Computed values

formula & space group & theory & electrons' onset of fast impact ionisation by G0W0 [eV] & calculated band gap by G0W0, as the ionisation rates use it [eV] & holes' onset of fast impact ionisation by G0W0 [eV] & lifetime of electrons 15 eV above the conduction bottom by G0W0 [fs] \\
\hline
Al2SiTe & I-42d, #122 & G0W0@r2SCAN & 4.87 & 1.85 & 4.4 & 0.43 \\